DFT results

Task: estimate the r2SCAN result for the (201) facet of orthorhombic Pd$_5$Al$_3$ in Pbam (PdAl termination above Pd).
Answer: surface energy 1.51 J/m2

Q: What does r²SCAN+U give for monoclinic Y$_2$NiPdO$_6$ in P2$_1$/c?
A: The bulk modulus is 187 GPa.

Task: estimate the r²SCAN, from the optical spectrum result for ZrTi2N in Cmmm.
Answer: plasma energy of the free electrons 3.54 eV

Task: estimate the r²SCAN+SOC result for holes in β′-As2Te3 in P21/m (remark: The undoped crystal's own electrons and holes change the coefficient by 10 μV/K or more up to 10¹⁹ per cm³ at 600 K and up to 10²⁰ at 900 K, and the second set's often at heavier doping and lower temperature too. Those values, of which some even have their sign reversed, hang on the gap, and on giving electrons and holes the same relaxation time. r2SCAN usually makes a gap too narrow. In the DFT code and without spin-orbit coupling, HSE06 gives these bands a gap of 0.62 eV).
Answer: Seebeck coefficient at 600 K (doping 1e+18 per cm³) 28 μV/K, Seebeck coefficient at 600 K (doping 1e+19 per cm³) 299 μV/K, Seebeck coefficient at 600 K (doping 1e+20 per cm³) 202 μV/K and Seebeck coefficient at 600 K (doping 1e+21 per cm³) 80 μV/K

Task: estimate the HSE06 result for trigonal La$_2$YSb$_3$ in P$\bar{3}$m1.
Answer: computed band gap 0.00 eV

Q: What does r²SCAN+rVV10 give for a film of cubic HoTl(111) on tetragonal GeO$_2$(101)?
A: The shortest distance across is 2.08 Å.

Task: estimate the r²SCAN+rVV10 result for P21/c La2SiO5(010) on C2/c Y2GeO5(20-1).
Answer: work of separation 1.88 J/m², shortest distance across 2.28 Å and interface dipole 0.11 eV

Q: What does r2SCAN give for Sc replacing Hf neighboring Sc replacing Hf in ordered Hf$_{0.5}$Zr$_{0.5}$O$_2$ in Pc (ordered alloy)?
A: The binding energy (positive if they attract) (Sc_Hf(0) + Sc_Hf(0) → Sc_Hf–Sc_Hf(0)) is 0.65 eV and the binding energy (positive if they attract) (Sc_Hf(-1) + Sc_Hf(-1) → Sc_Hf–Sc_Hf(-2)) is -0.13 eV.

Q: What does r²SCAN+rVV10 give for hexagonal RbGdSe$_2$ in P6$_3$/mmc?
A: The mean electron mass is 0.67 m_e.

Q: What does r²SCAN+rVV10 give for monoclinic Ni$_2$CoTe$_3$ in P2$_1$/m?
A: The net moment is 0.27 μB/atom.

Task: estimate the PBEsol result for orthorhombic Zn$_2$CdO$_3$ in Cmc2$_1$.
Answer: volume 13.0 Å³/atom

Task: estimate the r²SCAN+rVV10 result for the interface between Au(111) and TeO$_2$(100) (remark: this method failed a lab check: a work of adhesion's change between two substrates).
Answer: work of separation 0.36 J/m², work of adhesion (at most twice the metal's surface energy) 0.36 J/m² and contact angle 135 degrees